DFT results

compound; space group; functional; unit-cell volume [Å³]; number of atoms in the cell; volume per atom [Å³]
AlAu5P; P4/mmm; r²SCAN; 123.1; 7; 17.58